DFT results

We ran DFT-r2SCAN on Mn₃GeC (space group Cmcm) and found that its stiffness coefficient c44 is 84.2 GPa, its stiffness coefficient c55 is 95.0 GPa and its stiffness coefficient c66 is 107 GPa.

We ran DFT-r2SCAN on Zr₂MnGa₂ intermetallic (space group P4/mbm) and found that its Zr 4d PDOS at EF (states/eV/Zr atom) is 1.27, its Mn 3d PDOS at EF (states/eV/Mn atom) is 1.08, its Ga 4s PDOS at EF (states/eV/Ga atom) is 0.013 and its Ga 4p PDOS at EF (states/eV/Ga atom) is 0.23.

When the (100) surface of YBiCu2O2S2 (space group P4mm) (ending in YCuOS over BiCuOS, from the bulk band edges) is calculated with DFT-r2SCAN, the surface electron affinity (EA) is 3.49 eV.

We ran DFT-r2SCAN on TiVMoMn intermetallic (space group F4̄3m) and found that its mean Bader effective charge QB of Ti is 1.13 e, its mean Bader effective charge QB of V is 0.56 e, its mean Bader effective charge QB of Mo is -1.07 e and its mean Bader effective charge QB of Mn is -0.62 e.